{"formula": "Ti₂Pd₂GeSi", "sg": "R3m, No. 160", "xc": "GGA-PBEsol", "hole effective mass (harmonic mean over directions) [m₀]": 0.877, "G_Hill [GPa]": 58.66, "VRH-averaged elastic modulus E [GPa]": 156.2, "C11 [GPa]": 247.8, "C12 [GPa]": 115.3}
{"formula": "C₁₀H₂₂MgN₄O₁₆P₄", "sg": "P1̄, No. 2", "xc": "r2SCAN+rVV10", "EFG tensor eigenvalue Vzz for Mg [×10²¹ V/m²]": -0.96, "EFG asymmetry (Mg)": 0.56, "absolute value of eQV_zz/h at the magnesium nucleus [MHz]": 4.63, "highest NQR transition frequency for Mg [MHz]": 1.32}
{"formula": "As₄PbS₈", "sg": "F4̄3m, No. 216", "case": "under an applied pressure of 4.5 GPa", "xc": "GGA-PBEsol", "average DOS within approximately ±0.4 eV of the Fermi level [states/eV per atom]": 0.312}
{"formula": "TiNbMo₂", "sg": "P4/mmm, No. 123", "xc": "r²SCAN", "absorption cross section per unit volume of a small sphere in water from 400 to 700 nm [μm²/μm³]": 12, "absorption cross section per unit volume of a small sphere in water from 700 to 1350 nm [μm²/μm³]": 3.9}
{"formula": "Hf₂AuAl", "sg": "Amm2, No. 38", "xc": "r²SCAN", "resistivity–mean free path product along the worst axis [×10⁻¹⁶ Ω m²]": 23.8}
{"formula": "Sc2Hf4In3N3", "sg": "C2/c", "xc": "r²SCAN", "resistivity–mean free path product along the worst axis [×10⁻¹⁶ Ω m²]": 55.7}
{"formula": "MnCoGe", "sg": "P6₃mc, No. 186", "xc": "r²SCAN", "B0 [GPa]": 132}
{"formula": "ordered GaAs₀.₇₅P₀.₂₅", "sg": "P4̄3m, No. 215", "case": "O_As defect", "xc": "r2SCAN with HSE06 band edges", "zero-phonon transition energy for electron capture by the q = 0 defect [eV]": 0.92, "dFC (electron capture, initial charge state 0) [eV]": 0.72, "mean phonon energy ħω for electron capture at q = 0 [meV]": 8, "S (Huang–Rhys, lower bound) for e⁻ capture at q = 0": 94.5, "classical electron capture barrier for charge state 0 [eV]": 0.01}
{"formula": "ZnInGaO4", "sg": "R3m", "case": "Y on Zn's site", "xc": "r2SCAN with HSE06 band edges", "remark": "further charges may be stable", "(0/+) level's depth below the conduction band minimum [eV]": 0.03}
{"formula": "Ag₂Ti₄O₉", "sg": "C2/m, No. 12", "case": "V_Ag defect, Wyckoff site 4i, x = 0.02, y = 0, z = 0.38", "xc": "HSE", "remark": "further charges may be stable", "(-/0) level relative to the valence band maximum [eV]": 0.48, "(-/0) level's depth below the conduction band minimum [eV]": 2.69}
{"formula": "TlPaO₃(210)", "sg": "Pm3̄m, No. 221", "xc": "GGA-PBEsol", "specific surface energy [J m-2]": 0.9}
{"formula": "MgBeTe2", "sg": "I-42d", "xc": "QSGW with the vertex", "quasiparticle band gap from QSGW including vertex corrections [eV]": 3.61, "Eg^dir (QSGW + vertex) [eV]": 3.61}
{"formula": "Ca₂ScVO₆", "sg": "P2₁/c, No. 14", "xc": "r²SCAN", "effective electron mass in the b direction [m₀]": 1.2, "electron mass 19° off the c-axis [m₀]": 1.3, "electron eff. mass (19° off the (100) normal) [m₀]": 1.4}
{"formula": "rhombohedral InSe (0001) on monoclinic Bi₂In₄S₉ (101)", "xc": "r2SCAN+rVV10", "work of separation W_sep [J m-2]": 0.20, "shortest nearest-neighbor distance across the interface [Å]": 3.39, "interfacial dipole shift [eV]": -0.15}
{"formula": "chalcopyrite BeGeP₂", "xc": "HSE", "calculated smallest direct gap [eV]": 1.90, "density ρ [g/cm³]": 3.43, "energy above the convex hull of competing phases [meV/atom]": -39}
{"formula": "Sr(NH₃)₂Br₂", "sg": "C2/m, No. 12", "xc": "r2SCAN+rVV10", "minimum N–H interatomic distance [Å]": 1.02, "minimum H–Br interatomic distance [Å]": 2.59, "minimum Sr–N interatomic distance [Å]": 2.64}
{"formula": "Ba₃Al₂MoO₈", "sg": "P3̄m1, No. 164", "xc": "HSE", "calculated band-gap energy [eV]": 1.7}
{"formula": "YMgCo2Ni2", "sg": "Imm2", "xc": "r²SCAN", "stiffness coefficient c11 [GPa]": 217, "stiffness coefficient c12 [GPa]": 59.4, "stiffness coefficient c13 [GPa]": 116, "stiffness coefficient c22 [GPa]": 195, "stiffness coefficient c23 [GPa]": 88.5, "stiffness coefficient c33 [GPa]": 159}
{"formula": "Y₃MgAu₃In₂", "sg": "Amm2, No. 38", "xc": "r²SCAN", "free-carrier plasma energy without interband screening [eV]": 3.61, "lowest of the three principal unscreened plasma energies [eV]": 2.34, "lowest bulk plasmon energy [eV]": 11.28, "plasmonic FOM (−Re ε/Im ε) at 633 nm": 0.22, "opaque-surface solar absorptance α_sol [%]": 42, "luminous transmittance of a 10 nm thick film [%]": 25}
{"formula": "Fe₁₃Ga₃", "sg": "Amm2, No. 38", "xc": "r²SCAN", "fractional change in magnetic moment per fractional change in volume": 0.68, "hydrostatic bulk modulus [GPa]": 155}
{"formula": "TmMoO₄F", "sg": "C2/m, No. 12", "case": "S_F defect", "xc": "r2SCAN with HSE06 band edges", "remark": "further charges may be stable", "ZPL position for hole capture by a center of charge -1 [eV]": 3.37, "lattice reorganization energy λ (h⁺ capture, initial q = -1) [eV]": 1.20, "mean energy of the phonons coupled to hole capture by a centre of charge -1 [meV]": 43, "Huang–Rhys factor (lower bound) for hole capture in the -1 charge state": 28.2, "classical energy barrier for hole capture by multiphonon emission at charge -1 [eV]": 0.98, "luminescence band maximum for radiative capture of a hole by the defect with charge -1 [eV]": 2.17}
{"formula": "La₂GeRuO₈", "sg": "C2, No. 5", "xc": "r²SCAN", "magnetic moment [μB/atom]": 0.0}
{"formula": "YCuTeS", "sg": "P2₁/c, No. 14", "xc": "r2SCAN shifted to the HSE06 gap", "calculated offset of the absorption onset above the band gap [eV]": 0.01, "lowest photon energy with direct absorption coefficient α_dir ≥ 10 μm⁻¹ [eV]": 2.26, "direct absorption coefficient at 589 nm [per μm]": 6.4, "maximum theoretical PV efficiency for a 0.5-micrometer-thick absorber (direct absorption only) [%]": 32.2}
{"formula": "BaAgAu₂Zn", "sg": "I4̄m2, No. 119", "xc": "r²SCAN", "EFG tensor eigenvalue Vzz for Ba [×10²¹ V/m²]": 4.32, "EFG asymmetry (Ba)": 0.00, "absolute value of eQV_zz/h at the barium nucleus [MHz]": 24.6, "highest NQR transition frequency for Ba [MHz]": 12.3, "EFG tensor eigenvalue Vzz for Ag [×10²¹ V/m²]": 2.57, "EFG asymmetry (Ag)": 0.00}